DFT results

Task: estimate the DFT-r2SCAN result for Ca₃MgPSbI₂ in Pm.
Answer: average Sb-site bond length (6 nearest neighbors) 3.022 angstrom